DFT results

Formula; Space group; Method; Remark; Result
Re3SSe4Te; No. 8; PBE+D3(BJ); -; volume of the unit cell (18 atoms) 358.9 Å³
RuCo2NiSi8; No. 160; GFN1-xTB (tight binding); -; "volume of the unit cell (hexagonal axes) 526.9 Å³; number of formula units Z 3; volume per atom 14.64 Å³"
CaPtAs; P-6m2; rSCAN; -; "volume of the unit cell 64.19 Å³; number of atoms in the cell 3"
BaSeSO6; No. 146; PET-OMAD-S+D3(BJ) (machine-learned potential); -; "volume of the unit cell (hexagonal axes) 598.1 Å³; number of atoms in the cell 27; volume per atom 22.15 Å³"
KLuMo2O8; No. 60; r2SCAN; -; volume of the unit cell (48 atoms) 730.1 Å³
Li2InGa2As; No. 156; PET-OMAD-S (machine-learned potential); -; "volume of the unit cell 114.8 Å³; number of formula units Z 1; volume per atom 19.13 Å³"
TaW; No. 65; PBEsol; -; "volume of the unit cell 66.10 Å³; number of formula units Z 2"
PbCGe2Si6; No. 8; PBEsol; -; volume of the unit cell (20 atoms) 389.6 Å³
SrZnOSe; No. 186; r²SCAN+rVV10; -; volume of the unit cell (Z = 2) 162.8 Å³
Cu3AgIn4S8; No. 5; SevenNet-0+D3(BJ) (machine-learned potential); -; "volume of the unit cell 692.9 Å³; number of formula units Z 2"
Cr2Ni; No. 227; HSE06; -; "volume of the unit cell (Z = 8) 270.3 Å³; volume per atom 11.26 Å³"
Sc3Ga; Immm; rMS-RPBEl; -; "volume of the unit cell 179.0 Å³; number of atoms in the cell 8"
Al2BiSbO8; No. 71; LDA; -; "volume of the unit cell 252.4 Å³; number of formula units Z 2"
ordered Ir2ZnGa0.5Al0.5; No. 123; r2SCAN; -; "volume of the unit cell (8 atoms) 108.3 Å³; volume per atom 13.54 Å³"
V3Ag2; No. 69; N12; -; volume of the unit cell (Z = 4) 296.3 Å³
ZrIr; Cmcm; r2SCAN; -; "volume of the unit cell 292.8 Å³; number of formula units Z 8"
Mo2TaWN2; No. 99; PBE; -; "volume of the unit cell 74.12 Å³; number of formula units Z 1"
Ba2Cu3O5; Cmmm; SevenNet-0 (machine-learned potential); -; "volume of the unit cell (20 atoms) 309.8 Å³; volume per atom 15.49 Å³"
AgMo6Te6; No. 12; r²SCAN+rVV10; -; volume of the unit cell (Z = 2) 652.1 Å³
Mn4NO; No. 109; r2SCAN; "not the ground state; doubtful: it relaxed to a cell whose proportions differ from the given one's by over 8%"; volume of the unit cell (24 atoms) 305.3 Å³
MgZn3Hg2Te6; No. 5; PBEsol; -; "volume of the unit cell 741.8 Å³; number of formula units Z 2"
Sc2PbZrO6; No. 155; MACE-MPA-0 (machine-learned potential); -; volume of the unit cell (hexagonal axes, 30 atoms) 394.6 Å³
Zn2In2S5; No. 160; optB88-vdW; -; "volume of the unit cell (hexagonal axes) 608.9 Å³; number of atoms in the cell 27"
Pt2Al3; No. 164; MEAM (force field); -; "volume of the unit cell 81.16 Å³; number of formula units Z 1"